First-principles data

| Crystal | Symmetry | Functional | Result |
|---|---|---|---|
| rock-salt AgBr | Fm-3m | PBE | volume of the unit cell 199.0 Å³; number of formula units Z 4 |
| Ag3FBr2 | P-3m1 | SevenNet-0 (machine-learned potential) | volume of the unit cell (6 atoms) 128.3 Å³ |
| Cs3RbPb2Si2 | No. 112 | HSE06 | volume of the unit cell 2887 Å³; number of atoms in the cell 64; volume per atom 45.11 Å³ |
| AlIn3N4 | No. 156 | PET-MAD-S 1.6 (machine-learned potential) | volume of the unit cell 113.8 Å³; number of formula units Z 1; volume per atom 14.22 Å³ |
| cubic BaFeO3 | - | HSE06 | volume of the unit cell 61.19 Å³; number of atoms in the cell 5 |
| alpha-quartz GeO2 | P3221 | PBEsol | volume of the unit cell (9 atoms) 122.7 Å³ |
| YBS3 | P21/c | r²SCAN | volume of the unit cell (Z = 4) 387.2 Å³ |
| rubidium niobate (RbNbO3) | No. 99 | HSE06 | volume of the unit cell 82.72 Å³; number of formula units Z 1 |
| Ta3Nb3CN2 | No. 156 | PBEsol | volume of the unit cell (9 atoms) 121.0 Å³; volume per atom 13.44 Å³ |
| MgCd4O5 | I-4 | PET-OMAD-S+D3(BJ) (machine-learned potential) | volume of the unit cell 298.2 Å³; number of formula units Z 2 |
| BaMgS2 | No. 19 | r²SCAN | volume of the unit cell 458.1 Å³; number of atoms in the cell 16 |
| Li2AlRhO4 | P2/m | r²SCAN | volume of the unit cell (8 atoms) 69.86 Å³ |
| Mg2Sm6Fe3Al | No. 185 | PBE | volume of the unit cell (Z = 2) 565.9 Å³ |
| TmCuGe | No. 186 | r²SCAN | volume of the unit cell (Z = 2) 107.5 Å³ |
| Na2BeGeSe4 | No. 82 | MACE-MPA-0+D3(BJ) (machine-learned potential) | volume of the unit cell (Z = 2) 369.2 Å³ |
| CaPbTeBr2 | No. 10 | optB88-vdW | volume of the unit cell 344.9 Å³; number of atoms in the cell 10 |